Calculated properties

Ti3Pt (Pm-3n), biaxially strained by +1% in the (111) plane by PET-OMAD-S (machine-learned potential) (remark: without LO-TO splitting) → highest-frequency Γ mode without LO–TO splitting 308 cm-1
AgSnAsS4 (Imma) by DFT-r2SCAN (remark: has imaginary modes; without LO-TO splitting) → highest-frequency Γ mode without LO–TO splitting 336 cm-1
MnAl2Se2S2 (C2) by DFT-r2SCAN (remark: without LO-TO splitting) → highest-frequency Γ mode without LO–TO splitting 431 cm-1
ScTaO4 (I-4m2), -2.25% [001] uniaxial strain, lateral dimensions fixed by PET-OMAD-S (machine-learned potential) (remark: without LO-TO splitting) → highest-frequency Γ mode without LO–TO splitting 678 cm-1